DFT results

Q: What does DFT (r2SCAN) give for FeHfNi₄ in #216?
A: The unit-cell volume (24 atoms) is 297.4 Å³.

Q: What does r2SCAN+rVV10 give for Mg₄O₁₂Pb₃Ti in #1?
A: The conventional cell volume (20 atoms) is 229.4 Å³.

Q: What does B3LYP give for Sr15CaCu32O32 in C2?
A: The conventional cell volume is 2462 Å³ and the number of formula units Z is 2.

Q: What does DFT-PBE give for Ge₂N₄Si in #11?
A: The conventional cell volume (14 atoms) is 169.5 Å³.

Task: estimate the PET-OMAD-S (machine-learned potential) result for Ir2Cu in I4/mcm.
Answer: unit cell volume (12 atoms) 160.7 Å³

Task: estimate the PET-MAD-S 1.6 (machine-learned potential) result for AsCsMg₄N₂ in #123.
Answer: volume of the conventional unit cell 159.5 Å³ and number of atoms in the cell 8

Task: estimate the EAM (force field) result for MoTa₇ in #166.
Answer: unit cell volume (hexagonal axes) 423.9 Å³ and number of atoms in the cell 24

Q: What does DFT (r2SCAN) give for BiTiZr₂ in #140?
A: The cell volume V is 710.7 Å³ and the number of formula units Z is 8.

Task: estimate the r2SCAN+rVV10 result for Mg₂S₃Zn in #164.
Answer: volume of the unit cell 102.0 Å³, number of atoms in the cell 6 and volume per atom 17.00 Å³

Q: What does DFT (r2SCAN) give for Ga₂H₄K₃MnO₁₀ in #5?
A: The volume of the unit cell is 555.2 Å³ and the number of formula units Z is 2.

Task: estimate the DFT-PBEsol result for AlGaN₂ in #166.
Answer: cell volume V (hexagonal axes) 106.4 Å³ and number of formula units Z 3

Task: estimate the DFT (LDA) result for Al₂C in #194.
Answer: cell volume V 75.63 Å³ and number of atoms in the cell 6